First-principles data

| formula | space group | case | method | result |
|---|---|---|---|---|
| monoclinic lanthanum cobalt manganite | - | - | r2SCAN+U | bulk modulus 165 GPa |
| monoclinic Ag₂CdGeTeSe₃ | Cm | (110)-oriented surface, terminated by a half-occupied layer of Cd over Te, from the bulk band edges | HSE06 hybrid DFT | surface electron affinity 4.65 eV |